First-principles data

With r²SCAN+U+rVV10 shifted to the HSE06 gap, we obtain for NiHfBr6 in P-31c a long-wavelength index of refraction of 2.06, an optical dielectric constant of 4.23, an optical constant n at 589 nm of 2.13, a birefringence Δn at long wavelengths of 0.055, a birefringence at 589 nm of 0.068 and an Abbe number V$_{d}$ of 18.
Calculations on triclinic Sr$_{4}$Y$_{3}$F$_{17}$ in P1 with r²SCAN shifted to the HSE06 gap yield a long-wavelength index of refraction of 1.52, an optical dielectric constant of 2.32, an optical constant n at 589 nm of 1.53, a birefringence Δn at long wavelengths of 0.002, a birefringence at 589 nm of 0.002 and an Abbe number V$_{d}$ of 110.
Calculations on hexagonal Ca$_{2}$NI in P6$_{3}$/mmc with r²SCAN shifted to the HSE06 gap yield a long-wavelength index of refraction of 2.23, an optical dielectric constant of 4.99, an optical constant n at 589 nm of 2.35, a birefringence Δn at long wavelengths of 0.063, a birefringence at 589 nm of 0.079 and an Abbe number V$_{d}$ of 14.
Calculations on orthorhombic K$_{5}$TiCl$_{8}$ in Cmmm with r²SCAN+U+rVV10 shifted to the HSE06 gap yield a long-wavelength index of refraction of 1.55, an optical dielectric constant of 2.42, an optical constant n at 589 nm of 1.58, a birefringence Δn at long wavelengths of 0.022, a birefringence at 589 nm of 0.026 and an Abbe number V$_{d}$ of 36.
Calculations on tetragonal KPaO$_{2}$Se in P4mm with r²SCAN shifted to the HSE06 gap yield a long-wavelength index of refraction of 2.17, an optical dielectric constant of 4.69, an optical constant n at 589 nm of 2.27, a birefringence Δn at long wavelengths of 0.357, a birefringence at 589 nm of 0.467 and an Abbe number V$_{d}$ of 13.
Calculations on triclinic K$_{4}$SnSiSe$_{6}$ in P1 with r²SCAN+rVV10 shifted to the HSE06 gap yield a long-wavelength index of refraction of 2.11, an optical dielectric constant of 4.44, an optical constant n at 589 nm of 2.23, a birefringence Δn at long wavelengths of 0.130, a birefringence at 589 nm of 0.152 and an Abbe number V$_{d}$ of 11.
Calculations on Dion–Jacobson RbSr$_{2}$Ta$_{3}$O$_{10}$ with r²SCAN shifted to the HSE06 gap yield a long-wavelength index of refraction of 1.94, an optical dielectric constant of 3.76, an optical constant n at 589 nm of 1.98, a birefringence Δn at long wavelengths of 0.054, a birefringence at 589 nm of 0.053 and an Abbe number V$_{d}$ of 35.
With r²SCAN shifted to the HSE06 gap, we obtain for monoclinic NaBaB$_{5}$O$_{9}$ in P2$_{1}$/c a long-wavelength index of refraction of 1.58, an optical dielectric constant of 2.51, an optical constant n at 589 nm of 1.60, a birefringence Δn at long wavelengths of 0.037, a birefringence at 589 nm of 0.038 and an Abbe number V$_{d}$ of 76.
With r²SCAN shifted to the HSE06 gap, we obtain for SbO(AsO4) in P212121 a long-wavelength index of refraction of 1.75, an optical dielectric constant of 3.06, an optical constant n at 589 nm of 1.77, a birefringence Δn at long wavelengths of 0.021, a birefringence at 589 nm of 0.022 and an Abbe number V$_{d}$ of 40.
Calculations on CsRbMnCl4 in P21/m with r²SCAN+U+rVV10 shifted to the HSE06 gap yield a long-wavelength index of refraction of 1.65, an optical dielectric constant of 2.71, an optical constant n at 589 nm of 1.67, a birefringence Δn at long wavelengths of 0.011, a birefringence at 589 nm of 0.012 and an Abbe number V$_{d}$ of 44.
With r²SCAN+rVV10 shifted to the HSE06 gap, we obtain for triclinic C$_{15}$H$_{16}$Cl$_{2}$N$_{2}$Pd in P$\bar{1}$ a long-wavelength index of refraction of 1.92, an optical dielectric constant of 3.68, an optical constant n at 589 nm of 2.04, a birefringence Δn at long wavelengths of 0.419, a birefringence at 589 nm of 0.530 and an Abbe number V$_{d}$ of 7.0.
With r²SCAN+rVV10 shifted to the HSE06 gap, we obtain for orthorhombic AuAlS$_{2}$ in Ibam a long-wavelength index of refraction of 2.51, an optical dielectric constant of 6.32, an optical constant n at 589 nm of 2.72, a birefringence Δn at long wavelengths of 0.306, a birefringence at 589 nm of 0.545 and an E$_{onset}$ (direct absorption, α = 1/μm) of 2.48 eV.